Computed values

PBEsol run on tetragonal TiMoCu in P4/nmm, (100) biaxial strain, ε = -1.5% finished: electron-phonon coupling constant λ = 0.246, electrons' mean free path at 300 K = 10.57 nm
r²SCAN run on NiAgTe in F-43m finished: electron-phonon coupling constant λ = 0.449, electrons' mean free path at 300 K = 5.526 nm
PBEsol run on RuNi2Cu in P-6m2, -0.75% uniaxial strain along [1-100] finished: electron-phonon coupling constant λ = 0.268, electrons' mean free path at 300 K = 8.015 nm
r²SCAN run on orthorhombic Lu₂Rh₂Sb in Immm finished: electron-phonon coupling constant λ = 0.369, electrons' mean free path at 300 K = 6.649 nm
r²SCAN run on orthorhombic BaMgAl₂Si in Imm2 finished: electron-phonon coupling constant λ = 0.321, electrons' mean free path at 300 K = 8.981 nm
r²SCAN run on orthorhombic YScB₄ in Pmma, 2:2 superlattice finished: electron-phonon coupling constant λ = 0.384, electrons' mean free path at 300 K = 9.540 nm